r²SCAN+rVV10 predicts that tetragonal TaP(001) on hexagonal Re(0001) has a minimum atom–atom distance between film and substrate of 2.67 angstrom.
DFT (r2SCAN) predicts that LaCo₂Cu (Pmmn) has a V/N of 18.2 Å³/atom.
r²SCAN+rVV10 gives Ni₂Te₃ (R-3m) a CIELAB lightness L* of 83, a CIELAB a* (+ red, − green) of -1, a CIE 1976 b* coordinate of 7 and a C* of 7.
DFT (r2SCAN) predicts that ScNi2B2C (P4/mmm) has a V/N of 9.9 Å³/atom.
DFT (r2SCAN) predicts that SmFe₄Al₈ (I4/mmm) has a 450 nm reflectance of 47 %, a 550 nm reflectance of 47 %, a 633 nm reflectance of 52 % and a 650 nm reflectance of 53 %.
DFT (r2SCAN) gives La₂H₄S (R-3m) a density of states effective mass for electrons of 3.2 m0, a conduction band effective density of states Nc at room temperature of 1.4e+20 cm⁻³, a spacing of the two lowest CBs of 0.27 eV, an effective mass (holes) of 0.46 m0, a hole DOS mass mdh of 0.67 m0 and an effective density of states in the valence band at room temperature of 1.4e+19 cm⁻³.
MACE-MPA-0 (machine-learned potential) gives Fe₃Se (Cmcm) a lowest zone-center optical phonon frequency (negative if imaginary) of 69.77 cm-1.
DFT (r2SCAN) predicts that Ti₅Mn₄Ru (P4/mmm) has a Ti 3d projected DOS at the Fermi level (states/eV per Ti atom) of 0.55, a Mn 3d projected DOS at the Fermi level (states/eV per Mn atom) of 0.88 and a Ru 4d projected DOS at the Fermi level (states/eV per Ru atom) of 0.18.